First-principles data

* lithium molybdenum nitride Li6MoN4 [#137]: r2SCAN average Bader charge of Li 0.86 e, average Bader charge of Mo 2.13 e, average Bader charge of N -1.83 e